Al<sub>2</sub>Sr<sub>3</sub>Sb<sub>4</sub> (C2/c) by r2SCAN+rVV10 => stiffness coefficient c<sub>46</sub> -0.5 GPa
Sc<sub>3</sub>SiTe<sub>2</sub> (C2/m) by r2SCAN => stiffness coefficient c<sub>44</sub> 53.1 GPa, stiffness coefficient c<sub>55</sub> 53.4 GPa, stiffness coefficient c<sub>66</sub> 45.5 GPa, stiffness coefficient c<sub>15</sub> -13.8 GPa, stiffness coefficient c<sub>25</sub> 14.3 GPa, stiffness coefficient c<sub>35</sub> -0.1 GPa
C<sub>9</sub>H<sub>12</sub>BIO<sub>5</sub> (P-1) by r2SCAN+rVV10 => stiffness coefficient c<sub>45</sub> -1.2 GPa, stiffness coefficient c<sub>46</sub> -2.7 GPa, stiffness coefficient c<sub>56</sub> 4.3 GPa
KPbPS4 (Pnma) by r2SCAN+rVV10 => stiffness coefficient c<sub>11</sub> 38.6 GPa, stiffness coefficient c<sub>12</sub> 12.7 GPa, stiffness coefficient c<sub>13</sub> 20.6 GPa, stiffness coefficient c<sub>22</sub> 56.0 GPa, stiffness coefficient c<sub>23</sub> 12.6 GPa, stiffness coefficient c<sub>33</sub> 30.1 GPa
C<sub>7</sub>H<sub>5</sub>KOS (C2/c) by r2SCAN+rVV10 => stiffness coefficient c<sub>46</sub> 0.1 GPa
Zn<sub>2</sub>P<sub>2</sub>S<sub>7</sub> (C2) by r2SCAN => stiffness coefficient c<sub>11</sub> 65.2 GPa, stiffness coefficient c<sub>12</sub> 23.0 GPa, stiffness coefficient c<sub>13</sub> 9.6 GPa, stiffness coefficient c<sub>22</sub> 48.0 GPa, stiffness coefficient c<sub>23</sub> 11.0 GPa, stiffness coefficient c<sub>33</sub> 95.1 GPa
CuAgSe (C2/m) by r2SCAN => stiffness coefficient c<sub>44</sub> 35.0 GPa, stiffness coefficient c<sub>55</sub> 7.8 GPa, stiffness coefficient c<sub>66</sub> 17.1 GPa, stiffness coefficient c<sub>15</sub> 5.3 GPa, stiffness coefficient c<sub>25</sub> 0.6 GPa, stiffness coefficient c<sub>35</sub> 0.1 GPa
Lu11Y5O24 (C2) by r2SCAN => stiffness coefficient c<sub>11</sub> 261 GPa, stiffness coefficient c<sub>12</sub> 119 GPa, stiffness coefficient c<sub>13</sub> 98.7 GPa, stiffness coefficient c<sub>22</sub> 241 GPa, stiffness coefficient c<sub>23</sub> 120 GPa, stiffness coefficient c<sub>33</sub> 262 GPa
In<sub>2</sub>Ba<sub>8</sub>Si (C2/m) by r2SCAN => stiffness coefficient c<sub>44</sub> 12.9 GPa, stiffness coefficient c<sub>55</sub> 7.0 GPa, stiffness coefficient c<sub>66</sub> 12.0 GPa, stiffness coefficient c<sub>15</sub> -4.4 GPa, stiffness coefficient c<sub>25</sub> -0.1 GPa, stiffness coefficient c<sub>35</sub> -1.1 GPa
Mg<sub>3</sub>V<sub>5</sub>O<sub>16</sub>B<sub>4</sub> (P1) by r2SCAN+U => stiffness coefficient c<sub>45</sub> -0.5 GPa, stiffness coefficient c<sub>46</sub> 0.3 GPa, stiffness coefficient c<sub>56</sub> 0.2 GPa
Ga<sub>3</sub>Ir<sub>2</sub>RhTi<sub>3</sub> (P-62m) by r2SCAN => stiffness coefficient c<sub>11</sub> 335 GPa, stiffness coefficient c<sub>12</sub> 183 GPa, stiffness coefficient c<sub>13</sub> 107 GPa, stiffness coefficient c<sub>33</sub> 296 GPa, stiffness coefficient c<sub>44</sub> 88.2 GPa
Al<sub>5</sub>As<sub>3</sub>S<sub>3</sub> (Pmm2) by r2SCAN => stiffness coefficient c<sub>44</sub> 29.0 GPa, stiffness coefficient c<sub>55</sub> 43.0 GPa, stiffness coefficient c<sub>66</sub> 15.2 GPa